Computed values

CaGe2O5 (Pbam), Li on Ca's site
functional: DD-RSH-CAM
remark: further charges may be stable
transition level above valence band (0/-1): 2.46 eV
transition level below conduction band (0/-1): 3.97 eV

cubic LiAlGe (#216), praseodymium atom occupying a lithium lattice site
functional: r²SCAN with HSE06 band edges
remark: further charges may be stable; 4f levels left out
transition level above valence band (+2/+1): 0.03 eV
transition level below conduction band (+2/+1): 0.39 eV
transition level above valence band (+1/0): 0.31 eV
transition level below conduction band (+1/0): 0.10 eV

orthorhombic Rb2Te3 (#62), arsenic atom occupying a tellurium lattice site, site 4c at 0.38 0.25 0.17
functional: DD-RSH-CAM
transition level above valence band (0/-1): 1.20 eV
transition level below conduction band (0/-1): 0.43 eV

monoclinic ZrO2 (#14), carbon atom occupying an oxygen lattice site adjacent to a calcium atom occupying a zirconium lattice site
functional: PBE0
transition level above valence band (-1/-2): 4.03 eV
transition level above valence band (-2/-4): 4.11 eV

melt-quenched amorphous O-Sn (33.3 at.% Sn, balance O), phosphorus atom occupying an oxygen site, mean over sites
functional: HSE06
remark: this method failed its lab check; a learned potential made the glass; only 1 of 6 sites gave a value
transition level above valence band (+1/0): 3.21 eV
transition level below conduction band (+1/0): -0.80 eV
transition level above valence band (0/-1): 3.07 eV
transition level below conduction band (0/-1): -0.66 eV

cubic Ba2AgSb (#225), selenium atom occupying an antimony lattice site
functional: DD-RSH-CAM
transition level above valence band (+1/0): 0.34 eV
transition level below conduction band (+1/0): 0.00 eV

Ca3Ga2P4 (C2/c), interstitial P
functional: HSE06
remark: further charges may be stable
transition level above valence band (+1/-1): 0.51 eV
transition level below conduction band (+1/-1): 1.18 eV

MgCdZn2Te4 (I-42m), Mg vacancy
functional: r²SCAN+rVV10 with HSE06 band edges
remark: further charges may be stable
transition level above valence band (+2/0): 0.07 eV
transition level below conduction band (+2/0): 2.16 eV
transition level above valence band (-1/-2): 0.84 eV
transition level below conduction band (-1/-2): 1.40 eV

orthorhombic AuAsS (#29), bromine atom occupying a sulfur lattice site
functional: HSE06
remark: further charges may be stable
transition level above valence band (+1/-1): 0.62 eV
transition level below conduction band (+1/-1): 0.22 eV

monoclinic GaAl2P3 (#9), phosphorus antisite on the gallium site
functional: HSE06
transition level above valence band (+2/+1): 1.26 eV
transition level below conduction band (+2/+1): 1.03 eV
transition level above valence band (+1/0): 1.35 eV
transition level below conduction band (+1/0): 0.94 eV

orthorhombic BaCl2·H2O (#62), vacancy on the hydrogen sublattice, site 4c at 0.08 0.25 0.66
functional: HSE06
transition level above valence band (+1/0): 1.56 eV
transition level below conduction band (+1/0): 5.06 eV
transition level above valence band (0/-1): 1.82 eV
transition level below conduction band (0/-1): 4.79 eV

monoclinic Ba6Sc2Al4O15 (#13), vacancy on the oxygen sublattice, site 4g at 0.32 0.18 0.69
functional: r²SCAN with HSE06 band edges
remark: further charges may be stable
transition level above valence band (+2/0): 3.52 eV
transition level below conduction band (+2/0): 1.85 eV
transition level above valence band (0/-1): 4.92 eV
transition level below conduction band (0/-1): 0.45 eV
transition level above valence band (-1/-2): 5.16 eV
transition level below conduction band (-1/-2): 0.21 eV

monoclinic La2ScAlO6 (#14), hydrogen in an interstitial position
functional: r²SCAN with HSE06 band edges
transition level above valence band (+1/-1): 3.84 eV
transition level below conduction band (+1/-1): 2.06 eV

delafossite CuInO2 (R-3m), Mg on Cu's site
functional: r²SCAN with HSE06 band edges
transition level above valence band (+1/0): 1.59 eV
transition level below conduction band (+1/0): 0.10 eV

Ba3SnTeS4 (Cmcm), Sn on Ba's site
functional: HSE06
remark: further charges may be stable; From another starting structure this defect rearranged the whole cell, so a lower form exists, its energies are upper limits, and its levels may be wrong
transition level above valence band (+2/+1): 0.27 eV
transition level below conduction band (+2/+1): 2.49 eV
transition level above valence band (+1/0): 0.38 eV
transition level below conduction band (+1/0): 2.38 eV

tetragonal Ba2TeSe2 (#139), antimony atom occupying a selenium lattice site
functional: HSE06
remark: further charges may be stable
transition level above valence band (+3/+1): 0.40 eV
transition level below conduction band (+3/+1): 1.57 eV
transition level above valence band (+1/0): 0.50 eV
transition level below conduction band (+1/0): 1.47 eV
transition level above valence band (0/-1): 0.88 eV
transition level below conduction band (0/-1): 1.09 eV

monoclinic ordered TiRhSb0.5As0.5 (#6), vacancy on the titanium sublattice, site 1b at 0.63 0.5 0.88
functional: r²SCAN with HSE06 band edges
remark: further charges may be stable
transition level above valence band (+2/+1): 0.31 eV
transition level below conduction band (+2/+1): 1.19 eV
transition level above valence band (+1/0): 0.39 eV
transition level below conduction band (+1/0): 1.11 eV
transition level above valence band (0/-1): 0.45 eV
transition level below conduction band (0/-1): 1.05 eV

orthorhombic Y3TaO7 (#63), vacancy on the oxygen sublattice, site 16h at 0.2 0.38 0.53
functional: DD-RSH-CAM
remark: The perfect crystal gains by a distortion that a defect or a carrier set off in another calculation, so it is probably unstable at 0 K, and these numbers are for the undistorted form
transition level above valence band (+2/0): 4.81 eV
transition level below conduction band (+2/0): 1.65 eV
transition level above valence band (0/-1): 4.87 eV
transition level below conduction band (0/-1): 1.59 eV
transition level above valence band (-1/-2): 5.11 eV
transition level below conduction band (-1/-2): 1.35 eV

monoclinic PdSeO3 (#12), lithium in an interstitial position
functional: HSE06
remark: further charges may be stable
transition level above valence band (+1/0): 1.85 eV
transition level below conduction band (+1/0): 0.34 eV

orthorhombic Sb2Se3, arsenic atom occupying a selenium lattice site, site 4c at 0.37 0.25 0.55
functional: HSE06
transition level above valence band (+1/-1): 0.68 eV
transition level below conduction band (+1/-1): 0.76 eV

orthorhombic Ca3VN3 (#63), sulfur atom occupying a nitrogen lattice site, site 8g at 0.19 0.62 0.25
functional: DD-RSH-CAM
transition level above valence band (+1/0): 1.23 eV
transition level below conduction band (+1/0): 1.09 eV

monoclinic ordered Bi2Se0.5S2.5 (#12), vacancy on the sulfur sublattice, site 4i at 0.33 0 0.65
functional: DD-RSH-CAM
remark: further charges may be stable
transition level above valence band (+2/+1): 0.90 eV
transition level below conduction band (+2/+1): 0.00 eV
transition level above valence band (+1/0): 0.90 eV
transition level below conduction band (+1/0): 0.00 eV

rhombohedral Ag3NSeO3 (#161), sulfur atom occupying a nitrogen lattice site
functional: DD-RSH-CAM
transition level above valence band (+1/0): 1.85 eV
transition level below conduction band (+1/0): 0.73 eV
transition level above valence band (0/-1): 1.90 eV
transition level below conduction band (0/-1): 0.68 eV

ABW-type RbAlSiO4, aluminum antisite on the silicon site
functional: HSE06
remark: further charges may be stable
transition level above valence band (0/-1): 1.36 eV
transition level below conduction band (0/-1): 4.89 eV

ZrF4 (P21/c), interstitial Zr
functional: HSE06
transition level above valence band (+4/+2): 5.82 eV
transition level below conduction band (+4/+2): 2.02 eV

trigonal AlSiP (#156), hydrogen in an interstitial position
functional: DD-RSH-CAM
transition level above valence band (+1/-1): 1.29 eV
transition level below conduction band (+1/-1): 0.44 eV

orthorhombic Cd2ZnSe3 (#44), indium atom occupying a cadmium lattice site
functional: r²SCAN+rVV10 with HSE06 band edges
transition level above valence band (+1/0): 1.69 eV
transition level below conduction band (+1/0): 0.02 eV

monoclinic AsS2 (#4), fluorine atom occupying a sulfur lattice site, site 2a at 0.32 0.51 0.44
functional: HSE06
transition level above valence band (+1/-1): 1.33 eV
transition level below conduction band (+1/-1): 0.72 eV

hexagonal GeO2, phosphorus atom occupying a germanium lattice site adjacent to a vacancy on the oxygen sublattice
functional: HSE06
remark: P_Ge–v_O(0) is lower with its parts further apart
transition level above valence band (+1/0): 4.70 eV
transition level below conduction band (+1/0): 0.77 eV
transition level above valence band (0/-1): 4.92 eV
transition level below conduction band (0/-1): 0.54 eV

macedonite (PbTiO3), niobium atom occupying a titanium lattice site
functional: DD-RSH-CAM
remark: further charges may be stable
transition level above valence band (+1/0): 2.75 eV
transition level below conduction band (+1/0): 1.10 eV

orthorhombic ordered Hg0.5Cd0.5Te (#31), fluorine atom occupying a tellurium lattice site, site 2a at 0 0.42 0.87
functional: r²SCAN+rVV10 with HSE06 band edges
transition level above valence band (+1/-1): 0.54 eV
transition level below conduction band (+1/-1): 0.18 eV

spurrite Ca5Si2O8(CO3), lanthanum atom occupying a calcium lattice site, site 4e at 0.04 0.06 0.26
functional: r²SCAN with HSE06 band edges
transition level above valence band (+1/-1): 4.81 eV
transition level below conduction band (+1/-1): 1.58 eV